Simulation summary

r²SCAN+U, with PBEsol+U's ε∞ gives FeTi6SbO16 in Pmmm a static dielectric constant κ of 201.2.